{"compound": "Al2SnI6", "space_group": "R3, no. 146", "method": "SCAN+rVV10", "volume of the conventional unit cell (hexagonal axes) [Å³]": 1097, "number of atoms in the cell": 27}
{"compound": "Tl4P2O7", "space_group": "P-3m1, no. 164", "method": "DFT-r2SCAN", "volume of the conventional unit cell [Å³]": 217.6, "number of formula units Z": 1}
{"compound": "LiTlPdF6", "space_group": "P-31c", "method": "DFT-r2SCAN", "volume of the conventional unit cell (18 atoms) [Å³]": 231.3}
{"compound": "rocksalt CaO", "method": "PBEsol+D3(BJ)", "volume of the conventional unit cell [Å³]": 105.2, "number of formula units Z": 4}
{"compound": "Hf4SSe6Te", "space_group": "Cm, no. 8", "method": "r²SCAN+D3(BJ)", "volume of the conventional unit cell [Å³]": 619.1, "number of formula units Z": 2}
{"compound": "CoAuSn2", "space_group": "P-3m1", "method": "DFT-PBEsol", "volume of the conventional unit cell (Z = 1) [Å³]": 75.70, "volume per atom [Å³]": 18.92}
{"compound": "BaCdBiF", "space_group": "P4/nmm", "method": "DFT-PBE", "volume of the conventional unit cell (Z = 2) [Å³]": 222.1}
{"compound": "Pb2SnSiAs4", "space_group": "I-4, no. 82", "method": "DFT-r2SCAN", "volume of the conventional unit cell [Å³]": 443.5, "number of atoms in the cell": 16, "volume per atom [Å³]": 27.72}
{"compound": "Zr2SbO2", "space_group": "I4/mmm, no. 139", "method": "DFT-r2SCAN", "volume of the conventional unit cell [Å³]": 158.0, "number of formula units Z": 2, "volume per atom [Å³]": 15.80}
{"compound": "C6H8As2", "space_group": "P21/c, no. 14", "method": "rVV10", "volume of the conventional unit cell (32 atoms) [Å³]": 346.5}
{"compound": "CuAgZnSiSe4", "space_group": "I-4, no. 82", "method": "DFT-HSE06", "volume of the conventional unit cell (Z = 2) [Å³]": 367.1}
{"compound": "Ti16Fe15As", "space_group": "Fm-3m", "method": "DFT-r2SCAN", "volume of the conventional unit cell (Z = 4) [Å³]": 1752}
{"compound": "Y4GeS3", "space_group": "R-3m, no. 166", "method": "DFT-r2SCAN", "volume of the conventional unit cell (hexagonal axes, Z = 3) [Å³]": 537.1}
{"compound": "TaCo2Ni", "space_group": "P4/mmm, no. 123", "method": "r²SCAN-L", "volume of the conventional unit cell (Z = 1) [Å³]": 48.02}
{"compound": "MgCd3S2Se2", "space_group": "Cm", "method": "SevenNet-l3i5+D3(BJ) (machine-learned potential)", "volume of the conventional unit cell [Å³]": 418.4, "number of formula units Z": 2, "volume per atom [Å³]": 26.15}
{"compound": "ZrRhNiIn", "space_group": "F-43m, no. 216", "method": "DFT-r2SCAN", "volume of the conventional unit cell [Å³]": 261.0, "number of formula units Z": 4}
{"compound": "Ga2AsBi", "space_group": "P-4m2, no. 115", "method": "DFT-PBEsol", "volume of the conventional unit cell (4 atoms) [Å³]": 87.90, "volume per atom [Å³]": 21.98}
{"compound": "CaBe2Ge2-type LaNi2As2", "method": "DFT-PBE", "volume of the conventional unit cell (Z = 2) [Å³]": 173.0, "volume per atom [Å³]": 17.30}
{"compound": "La2AuAl7", "space_group": "P4mm, no. 99", "method": "DFT-HSE06", "volume of the conventional unit cell [Å³]": 209.8, "number of formula units Z": 1, "volume per atom [Å³]": 20.98}
{"compound": "vacancy-ordered double perovskite Rb2PtBr6", "method": "DFT-PBEsol", "volume of the conventional unit cell [Å³]": 1118, "number of formula units Z": 4}
{"compound": "beta-V2O5", "space_group": "P21/m", "method": "SCAN+rVV10", "volume of the conventional unit cell [Å³]": 154.4, "number of formula units Z": 2}
{"compound": "CsSr3Nb8O16", "space_group": "P21/m", "method": "DFT-r2SCAN", "volume of the conventional unit cell (Z = 2) [Å³]": 788.5}
{"compound": "As2Te2Se", "space_group": "R-3m", "method": "r²SCAN+rVV10", "volume of the conventional unit cell (hexagonal axes) [Å³]": 400.1, "number of formula units Z": 3, "volume per atom [Å³]": 26.67}
{"compound": "cotunnite-type BaH2", "method": "optB88-vdW", "volume of the conventional unit cell [Å³]": 221.4, "number of atoms in the cell": 12}